DFT results

At the r²SCAN+U level, Bi2 O5 V1 in Imm2 shows a cell volume (16 atoms) of 231.0 Å³.
According to r²SCAN, Co4 Fe5 Ge1 in R-3m has a volume of the unit cell (hexagonal axes) of 343.5 Å³, a number of formula units Z of 3 and a volume per atom of 11.45 Å³.
At the r²SCAN level, Hf4 In5 Zn2 in P2/m shows a conventional cell volume (Z = 1) of 224.0 Å³.
At the r²SCAN level, Cu3 Hf3 Ni1 W2 in I4mm shows a unit-cell volume (Z = 2) of 279.2 Å³.
At the PET-MAD-S 1.6 (machine-learned potential) level, Ga2NP in P3m1 shows a unit cell volume (Z = 1) of 62.33 Å³.
According to r²SCAN, Fe1 Ga1 Ir6 in P4/mmm has a cell volume V (Z = 1) of 112.1 Å³.
At the PBEsol level, Sr3SeTeS in C2/m (remark: doubtful: it relaxed to a cell whose proportions differ from the given one's by over 8%) shows a unit cell volume (Z = 4) of 738.2 Å³.
According to r²SCAN+D4, Ba2Zn2OSe2F2 in I4/mmm has a cell volume V of 343.4 Å³, a number of formula units Z of 2 and a volume per atom of 19.08 Å³.
At the r²SCAN level, Cr4 Li1 N5 in R-3m shows a cell volume (hexagonal axes) of 266.4 Å³ and a number of atoms in the cell of 30.
At the rigid-ion Morse (force field) level, Zn4SnSiO8 in F-43m shows a conventional cell volume of 586.5 Å³, a number of formula units Z of 4 and a volume per atom of 10.47 Å³.
According to r²SCAN, Ir1 Rh1 Sr1 in Imma has a cell volume V (12 atoms) of 227.7 Å³.
According to PBEsol, CsNaHgF6 in P312 has a cell volume of 187.9 Å³, a number of formula units Z of 1 and a volume per atom of 20.88 Å³.
According to r²SCAN, As4 Rh6 Sr1 in I4mm has a cell volume V of 378.6 Å³ and a number of atoms in the cell of 22.
According to BLYP, InVO4-III has a cell volume (24 atoms) of 356.8 Å³.
At the r²SCAN level, S4 Se1 Sr6 Te1 in C2/m shows a unit cell volume (24 atoms) of 716.1 Å³.
According to HSE06+D3, Mo1 S2 Se2 Te2 W2 in Cm has a unit cell volume of 376.7 Å³, a number of atoms in the cell of 18 and a volume per atom of 20.93 Å³.
According to LDA, rocksalt NaCl in Fm-3m has a unit cell volume (Z = 4) of 166.0 Å³ and a volume per atom of 20.75 Å³.
According to BEEF-vdW, Fe1 Pt2 Ru1 in P4/mmm has a unit-cell volume of 58.45 Å³ and a number of atoms in the cell of 4.
According to PBE, Pb3SSe2 in Immm has a cell volume of 348.8 Å³, a number of formula units Z of 2 and a volume per atom of 29.07 Å³.
At the PET-OMat-S (machine-learned potential) level, Mo2 Nb3 W6 in C2/m shows a unit cell volume (Z = 2) of 364.9 Å³.
According to r²SCAN, Li2 O4 Os1 in I41md has a unit cell volume (28 atoms) of 259.8 Å³.
At the HSE06 level, InGa2BP4 in Amm2 shows a unit cell volume (16 atoms) of 308.7 Å³.
According to r²SCAN+SOC, Ag5Zn4Al in P4/mmm has a unit cell volume (Z = 1) of 156.0 Å³.
According to PBEsol, Pt1 Ru2 in P63/mmc has a cell volume (Z = 2) of 83.61 Å³.